Task: estimate the PET-OMAD-S (machine-learned potential) result for orthorhombic GaAlNP [P222$_{1}$, no. 17].
Answer: unit cell volume 120.6 Å³, number of formula units Z 2 and volume per atom 15.08 Å³

Q: What does DFT (PBEsol) give for CsCl-type ScZn?
A: The volume of the conventional unit cell is 36.01 Å³, the number of atoms in the cell is 2 and the volume per atom is 18.01 Å³.

Q: What does r2SCAN meta-GGA give for MnPd2 [Pnma]?
A: The cell volume (12 atoms) is 178.2 Å³ and the volume per atom is 14.85 Å³.

Task: estimate the r2SCAN+D4 result for mixed-valence perovskite CsAuCl$_{3}$.
Answer: cell volume 597.6 Å³, number of formula units Z 4 and volume per atom 29.88 Å³

Q: What does r2SCAN+rVV10 give for Co3O4 [Fd-3m]?
A: The unit cell volume (Z = 8) is 516.3 Å³.

Task: estimate the r2SCAN meta-GGA result for cubic lithium manganese telluride (LiMn$_{3}$Te$_{4}$) [Pm-3m, no. 221].
Answer: volume of the unit cell 193.5 Å³ and number of atoms in the cell 8

Task: estimate the r2SCAN+rVV10 result for Rb4AgAuP2 [C2/m].
Answer: unit cell volume (Z = 2) 482.7 Å³ and volume per atom 30.17 Å³

Task: estimate the r2SCAN meta-GGA result for CrFe2Ni [I-4m2].
Answer: conventional cell volume 93.68 Å³, number of formula units Z 2 and volume per atom 11.71 Å³